First-principles data

When Al1 Au4 Sn1 in C2/m, No. 12 is calculated with DFT-r2SCAN, the electrons per atom (filled shells, Au 5d) is 9.7, the band centre from the Fermi level (filled shells, Au 5d) is -4.91 eV, the electrons per atom (filled shells, Al 3p) is 2.3, the band centre from the Fermi level (filled shells, Al 3p) is -4.32 eV, the electrons per atom (filled shells, Sn 5s) is 1.7 and the band centre from the Fermi level (filled shells, Sn 5s) is -7.09 eV. We ran DFT-r2SCAN on HfCu2Zn2 in Pmmn and found that its electrons per atom (filled shells, Hf 5d) is 3.5, its band centre from the Fermi level (filled shells, Hf 5d) is -2.22 eV, its electrons per atom (filled shells, Cu 3d) is 9.7, its band centre from the Fermi level (filled shells, Cu 3d) is -3.22 eV, its electrons per atom (filled shells, Zn 3d) is 9.9 and its band centre from the Fermi level (filled shells, Zn 3d) is -7.47 eV.